DFT results

HgAs2 [P-3m1]; r2SCAN+rVV10; conventional cell volume: 80.64 Å³; number of atoms in the cell: 3
Cu6GePd [P-6m2]; GGA-PBEsol; volume of the conventional unit cell (Z = 1): 97.57 Å³; volume per atom: 12.20 Å³
F7In2Li [Cmme]; r²SCAN; volume of the unit cell (40 atoms): 640.0 Å³
Al2CoIr [Fm-3m]; r²SCAN; unit cell volume: 200.8 Å³; number of atoms in the cell: 16
Ga5N4 [R-3m]; vdW-DF3-opt1; conventional cell volume (hexagonal axes, Z = 3): 284.9 Å³
Bi2SeS2 [R-3m]; r2SCAN+rVV10; volume of the conventional unit cell (hexagonal axes, Z = 3): 407.9 Å³
MnGaSi [P4/nmm]; GGA-PBE; cell volume V: 84.78 Å³; number of formula units Z: 2
NiAs-type CrAs [P63/mmc]; GGA-PBEsol; volume of the conventional unit cell (Z = 2): 61.58 Å³
CaFeLa2Mg [P4/mmm]; r²SCAN; unit-cell volume: 155.9 Å³; number of atoms in the cell: 5
CaS4Y2 [Fd-3m]; r2SCAN+rVV10; volume of the conventional unit cell (56 atoms): 1499 Å³
As3SbTe6 [Cm]; r2SCAN+rVV10; unit cell volume: 608.8 Å³; number of formula units Z: 2
As3Ga4P [P-43m]; r2SCAN+rVV10; cell volume V: 175.0 Å³; number of formula units Z: 1
Li2CuCoO4 [P2/m]; r2SCAN+U; volume of the conventional unit cell (Z = 1): 66.00 Å³
NaSbV2O6 [P4mm]; PBE+U; cell volume V (10 atoms): 137.5 Å³
In2Pd4Zr3 [P-3m1]; HISS; cell volume V: 164.1 Å³; number of atoms in the cell: 9
Cu4La3S4Te4Y [P1]; r²SCAN; volume of the unit cell (16 atoms): 372.0 Å³